Calculated properties

Within r²SCAN, Nb$_6$MoNi [I4/mmm] is found to have an unscreened Drude plasma energy of 4.79 eV, a smallest principal Drude plasma energy ħω_p of 3.96 eV, a lowest plasmon energy of 11.82 eV, a plasmonic quality factor −ε$_1$/ε$_2$ at 633 nm of 0.40, a solar absorptance α$_s$ (opaque) of 30 % and a visible light transmittance of a 10 nm film of 15 %. PdGaO$_2$ [R-3m] was studied in r²SCAN, where its unscreened Drude plasma energy equals 3.89 eV, its smallest principal Drude plasma energy ħω_p equals 1.06 eV, its lowest plasmon energy equals 3.03 eV, its onset of interband transitions equals 0.61 eV, its extent of the optically clear region above the plasmon energy equals 0.27 eV and its solar absorptance α$_s$ (opaque) equals 59 %. PdPt2Be3 [P-3m1] was studied in r²SCAN, where its unscreened Drude plasma energy equals 6.71 eV, its smallest principal Drude plasma energy ħω_p equals 6.62 eV, its lowest plasmon energy equals 22.83 eV, its plasmonic quality factor −ε$_1$/ε$_2$ at 633 nm equals 0.38, its solar absorptance α$_s$ (opaque) equals 35 % and its visible light transmittance of a 10 nm film equals 34 %. Ni$_2$MnAl [I4/mmm] was studied in r²SCAN, where its unscreened Drude plasma energy equals 6.81 eV, its smallest principal Drude plasma energy ħω_p equals 6.29 eV, its lowest plasmon energy equals 16.37 eV, its solar absorptance α$_s$ (opaque) equals 40 %, its visible light transmittance of a 10 nm film equals 34 % and its spectral width of the hyperbolic regime equals 0.00 eV. Within r²SCAN, Zn3In5 [Cmmm] is found to have an unscreened Drude plasma energy of 9.71 eV, a smallest principal Drude plasma energy ħω_p of 9.38 eV, a lowest plasmon energy of 11.27 eV, a plasmonic quality factor −ε$_1$/ε$_2$ at 633 nm of 2.7, a solar absorptance α$_s$ (opaque) of 9 % and a visible light transmittance of a 10 nm film of 13 %. Within r²SCAN, Ba$_2$CaAu$_3$Sn$_4$ [P-4m2] is found to have an unscreened Drude plasma energy of 3.30 eV, a smallest principal Drude plasma energy ħω_p of 2.08 eV, a lowest plasmon energy of 11.16 eV, a plasmonic quality factor −ε$_1$/ε$_2$ at 633 nm of 0.08, a solar absorptance α$_s$ (opaque) of 45 % and a visible light transmittance of a 10 nm film of 31 %. BaRuZn2In [P4/mmm] was studied in r²SCAN, where its unscreened Drude plasma energy equals 3.72 eV, its smallest principal Drude plasma energy ħω_p equals 3.53 eV, its lowest plasmon energy equals 11.49 eV, its onset of interband transitions equals 0.55 eV, its solar absorptance α$_s$ (opaque) equals 60 % and its visible light transmittance of a 10 nm film equals 39 %. Within r²SCAN, Y$_2$Rh$_2$Zn$_3$ [C2/m] is found to have an unscreened Drude plasma energy of 3.89 eV, a smallest principal Drude plasma energy ħω_p of 3.44 eV, a lowest plasmon energy of 12.91 eV, a plasmonic quality factor −ε$_1$/ε$_2$ at 633 nm of 0.28, a solar absorptance α$_s$ (opaque) of 40 % and a visible light transmittance of a 10 nm film of 30 %.